Simulation summary

Crystal & Symmetry & Case & Theory & Remark & Result \\
\hline
β-Si3N4 & - & Si_N-C_N associate & DFT-HSE06 & the host may rearrange around C_N–Si_N(+2) & transition level above valence band (+2/0) 0.86 eV; transition level below conduction band (+2/0) 4.92 eV \\
calcium copper arsenide CaCuAs & P6_3/mmc, no. 194 & Mg_Cu & r2SCAN with HSE06 band edges & - & transition level above valence band (+1/0) 0.49 eV; transition level below conduction band (+1/0) 0.02 eV \\
SnNb2O6 & C2/c & O vacancy, site 8f at 0.07 0.08 0.59 & r2SCAN with HSE06 band edges & further charges may be stable & transition level above valence band (+2/0) 1.76 eV \\
zircon-type HfSiO4 & - & V_O-B_Si associate & DFT-HSE06 & B_Si–v_O(-4) has rearranged away from the named sites; some electrons of B_Si–v_O(-4) may be the host's own; B_Si–v_O(-4) may not be converged & transition level above valence band (-1/-4) 6.70 eV; transition level below conduction band (-1/-4) 0.54 eV \\